trigonal Zr₂CN (P3m1) was studied in GGA-PBEsol, where its volume of the conventional unit cell equals 147.4 Å³, its number of atoms in the cell equals 12 and its volume per atom equals 12.28 Å³. Within GGA-PBEsol, R8 Ge is found to have a volume of the conventional unit cell (hexagonal axes, 24 atoms) of 493.9 Å³ and a volume per atom of 20.58 Å³. Within r2SCAN meta-GGA, cubic Ta₃SiGe₄ (P4̄3m) is found to have a volume of the conventional unit cell of 193.0 Å³ and a number of atoms in the cell of 8. trigonal Ni₃IrPt₂ (P3m1) was studied in r2SCAN meta-GGA, where its volume of the conventional unit cell equals 79.08 Å³ and its number of atoms in the cell equals 6.